Simulation summary

Crystal	Space group	Theory	Remark	Electronic DOS in a window of about ±0.4 eV centered on the Fermi energy [states/eV per atom]	Elastic constant C11 [GPa]	Elastic constant C12 [GPa]	Elastic constant C44 [GPa]
cubic Br2 Ni1	Pa-3	r2SCAN meta-GGA	not the ground state; doubtful	0.889	63.51	68.35	14.19